Calculated properties

When orthorhombic Mo<sub>3</sub>VS<sub>8</sub> (space group Imm2) is calculated with DFT-LDA, the cell volume is 398.1 Å³ and the number of formula units Z is 2.
We ran r²SCAN+rVV10 on triclinic K<sub>6</sub>InSb<sub>3</sub> (space group P1) and found that its cell volume (20 atoms) is 801.8 Å³.
When tetragonal TaNi<sub>2</sub>Si<sub>2</sub> (space group I4/mmm) is calculated with r²SCAN, the cell volume is 126.5 Å³ and the number of formula units Z is 2.
We ran SevenNet-l3i5 (machine-learned potential) on Mg2Cd3Se2Te3 (space group Imm2) and found that its cell volume (20 atoms) is 656.4 Å³.
When orthorhombic indium vanadate (space group Cmcm) is calculated with PET-MAD-S 1.6+D3(BJ) (machine-learned potential), the cell volume is 322.4 Å³ and the number of formula units Z is 4.
When orthorhombic Ga<sub>2</sub>BN<sub>2</sub>As (space group Imm2) is calculated with GGA-PBEsol, the cell volume is 145.2 Å³ and the number of formula units Z is 2.
We ran r²SCAN on rhombohedral LaZrC<sub>2</sub> (space group R-3m) and found that its cell volume (hexagonal axes) is 195.8 Å³, its number of atoms in the cell is 12 and its volume per atom is 16.32 Å³.
We ran r²SCAN+rVV10 on monoclinic SrCu<sub>2</sub>F<sub>8</sub> (space group C2/m) and found that its cell volume (Z = 2) is 301.6 Å³.
We ran r²SCAN+rVV10 on hexagonal SrLaIn<sub>2</sub>As<sub>3</sub> (space group P6<sub>3</sub>mc) and found that its cell volume (Z = 2) is 401.5 Å³.
When BaCaSn2O6 (space group I-42m) is calculated with GGA-PBEsol, the cell volume is 267.6 Å³ and the number of formula units Z is 2.
When AlSc2Zr (space group P4/mmm) is calculated with GGA-PBEsol, the cell volume is 83.75 Å³, the number of atoms in the cell is 4 and the volume per atom is 20.94 Å³.
When hexagonal lead(II) telluride (space group P6<sub>3</sub>/mmc) is calculated with r²SCAN+rVV10, the cell volume (Z = 2) is 139.3 Å³.
When NbGe2 (space group P6222) is calculated with DFT-LDA, the cell volume is 139.9 Å³, the number of atoms in the cell is 9 and the volume per atom is 15.54 Å³.
When trigonal Ge<sub>5</sub>Si<sub>3</sub> (space group P3m1) is calculated with GFN1-xTB (tight binding), the cell volume is 187.5 Å³ and the number of atoms in the cell is 8.
When cubic InGaAs<sub>2</sub> (space group Fd-3m) is calculated with r²SCAN, the cell volume is 1340 Å³ and the number of formula units Z is 16.
We ran PBE+U on tetragonal EuRh<sub>4</sub>B<sub>4</sub> (space group P4<sub>2</sub>/nmc) and found that its cell volume (18 atoms) is 216.7 Å³.